{"formula": "hexagonal YPO4", "sg": "P6222, No. 180", "case": "at T = 600 K", "xc": "DFT (r2SCAN)", "force from third-order IFCs as % of that from second-order IFCs at classical thermal displacements": 18, "Γ_4ph as a percentage of Γ_total for heat-carrying phonons": 16, "percentage contribution of tunneling to thermal conductivity": 26}
{"formula": "SrMn2O4", "sg": "Pmmn", "xc": "r2SCAN+U", "effective mass of electrons [m0]": 2.90}
{"formula": "DyCuOSe", "sg": "P4/nmm, No. 129", "case": "biaxially strained by -1.5% in the (100) plane", "xc": "DFT (r2SCAN)", "maximum site-projected spin moment [μ_B]": 4.805}
{"formula": "WPt4Ni3", "sg": "I4/mmm", "xc": "PET-OMat-S (machine-learned potential)", "lowest optical phonon frequency at Γ (imaginary shown as negative) [cm⁻¹]": 79.93}
{"formula": "rhombohedral TiF3", "xc": "BEEF-vdW", "μ_spin(Ti) [μ_B]": 0.74}
{"formula": "(10-10)-oriented Zr6CO2 surface", "sg": "P-31m, No. 162", "case": "slab thickness = 14.6 Å", "xc": "DFT (LDA)", "work function Φ [eV]": 3.32}
{"formula": "alpha-V2O5", "sg": "Pmmn", "case": "+0.75% shear strain between [010] and [100]", "xc": "MACE-MPA-0 (machine-learned potential)", "remark": "doubtful: it relaxed to a cell whose proportions differ from the given one's by over 8%", "elastic strain energy [meV/atom]": 0.097, "shear stress τ [GPa]": 0.291}
{"formula": "Dy3CuSnSe7", "sg": "P63, No. 173", "xc": "DFT (r2SCAN)", "main component V_zz of the EFG tensor at Cu [×10²¹ V/m²]": 8.30, "asymmetry parameter η of the Cu EFG tensor": 0.00, "magnitude of C_Q(Cu) [MHz]": 44.1, "max. NQR freq. (Cu) [MHz]": 22.1, "main component V_zz of the EFG tensor at Sn [×10²¹ V/m²]": -2.06, "asymmetry parameter η of the Sn EFG tensor": 0.00}
{"formula": "Cs4BeH6", "sg": "Cm", "xc": "r2SCAN+rVV10", "electron effective mass m_n* (density of states) [m0]": 3.2, "effective density of states in the conduction band at 300 K [cm^-3]": 1.5e+20, "energy of the next conduction band above the lowest one [eV]": 0.37, "effective mass (holes) [m0]": 5.0, "m*_DOS,h [m0]": 8.5, "effective density of states for holes at T = 300 K [cm^-3]": 6.2e+20}
{"formula": "Zr6C4Sb", "sg": "Cmcm, No. 63", "xc": "DFT (r2SCAN)", "formation energy from the elements [eV atom⁻¹]": -0.95}
{"formula": "MgAl2Se4", "sg": "I-4, No. 82", "xc": "r2SCAN+rVV10", "energy separation between the two highest valence bands [eV]": 0.00}
{"formula": "TbZn(110) deposited on Nb3Pt(110)", "xc": "r2SCAN+rVV10", "separation work [J/m^2]": 3.68, "smallest cross-interface atomic separation [Å]": 2.50, "contact potential V_c [eV]": -1.21}
{"formula": "Rb2CuPu3O12", "sg": "P-1, No. 2", "xc": "r2SCAN shifted to the HSE06 gap", "calculated absorption threshold measured from the band-gap energy [eV]": 0.12, "direct-transition absorption onset at α = 10 × 10⁴ cm⁻¹ [eV]": 2.52, "direct absorption coefficient at 589 nm [per μm]": 0.00, "ideal solar conversion efficiency of a 0.5 micron thick PV cell without phonon-assisted absorption [%]": 12.2}
{"formula": "ordered AlAs0.8Sb0.2", "sg": "I-4, No. 82", "xc": "GFN1-xTB (tight binding)", "G_H [GPa]": 25.99, "E_Hill [GPa]": 69.18, "elastic constant C11 [GPa]": 96.77, "elastic constant C12 [GPa]": 50.27, "elastic constant C13 [GPa]": 57.43, "elastic constant C33 [GPa]": 89.25}
{"formula": "amorphous Zn0.74Mg0.15Zr0.11O1.11", "xc": "r2SCAN+rVV10", "remark": "a learned potential made the glass; this method failed its lab check; its conductivities tend to be low", "Allen–Feldman thermal conductivity κ_AF at T = 600 K [W/m-K]": 0.928}
{"formula": "La2Bi4O9", "sg": "P-3c1, No. 165", "xc": "hybrid DFT (HSE06)", "calculated energy band gap [eV]": 3.05}